First-principles data

crystal & symmetry & method & remark & result \\
\hline
AgCs3K2Sb2 & R-3m & PET-MAD-S 1.6+D3(BJ) (machine-learned potential) & - & unit cell volume (hexagonal axes, Z = 3) 962.0 Å³ \\
Au5NiAs & P4/mmm & DFT (PBEsol) & - & cell volume V (7 atoms) 120.8 Å³ \\
NbTa2W9 & Immm & r2SCAN meta-GGA & - & conventional cell volume 391.4 Å³; number of formula units Z 2 \\
HfN2V & P4/mmm & PET-OMat-S (machine-learned potential) & not the ground state & unit cell volume 42.09 Å³; number of atoms in the cell 4; volume per atom 10.52 Å³ \\
CoAu6Al & P4/mmm & EAM (force field) & not the ground state & unit-cell volume 129.9 Å³; number of formula units Z 1 \\
HgIn2Se2 & R-3m & r2SCAN+rVV10 & - & unit-cell volume (hexagonal axes) 462.9 Å³; number of formula units Z 3 \\
NaCl-type HRb & - & MACE-MPA-0 (machine-learned potential) & - & unit cell volume 215.0 Å³; number of atoms in the cell 8 \\
As2GeMn & I-42d & DFT (PBE) & - & conventional cell volume 378.2 Å³; number of atoms in the cell 16; volume per atom 23.64 Å³ \\